Simulation summary

Formula & Symmetry & Method & μ_0M [T] & P(E_F) [%] \\
\hline
MnNi7Bi2As2 & I4/mmm & r2SCAN & 0.26 & 14 \\